We ran r2SCAN with spin–orbit coupling on Cr2Co9Ni (space group P4/mmm) and found that its spin magnetisation is 0.73 T.
We ran r2SCAN with spin–orbit coupling on Co3InC (space group Pm-3m) and found that its spin magnetisation is 0.62 T.
We ran r2SCAN with spin–orbit coupling on Ni2CuAl (space group Fm-3m) and found that its spin magnetisation is 0.10 T.
When MnFe4Pd15 (space group P4/mmm) is calculated with r2SCAN with spin–orbit coupling, the spin magnetisation is 0.92 T.
When Fe2GaSi (space group P4/mmm) is calculated with r2SCAN with spin–orbit coupling, the spin magnetisation is 0.06 T.
We ran r2SCAN with spin–orbit coupling on Sc3Co2Ni (space group P4/mmm) and found that its spin magnetisation is 0.11 T.
We ran r2SCAN with spin–orbit coupling on KBeVTe3 (space group P2_1/m) and found that its spin magnetisation is 0.14 T.
We ran r2SCAN with spin–orbit coupling on CoPd (space group Pmma) and found that its spin magnetisation is 1.08 T. Measurements on CoPd (Fm-3m) find a saturation moment per atom of 1.16 μB (extrapolated to 0 K and infinite field, magnetic induction).
When VNi9In2 (space group P4/mmm) is calculated with r2SCAN with spin–orbit coupling, the spin magnetisation is 0.06 T.
When NbMnCo2 (space group P4/mmm) is calculated with r2SCAN with spin–orbit coupling, the spin magnetisation is 1.29 T.
We ran r2SCAN with spin–orbit coupling on Rb2MnF6 (space group Fm-3m) and found that its spin magnetisation is 0.23 T.